DFT results

Formula  Symmetry  Theory  Remark  Energy of formation [eV per atom]
ordered Hf$_{0.8}$Ti$_{0.2}$S$_{0.2}$Se$_{1.8}$  Cm, #8  optB88-vdW  doubtful: it includes the strain energy of another functional's geometry  -1.42
Co$_2$BaSi$_2$  I4/mmm, #139  r²SCAN  -  -0.42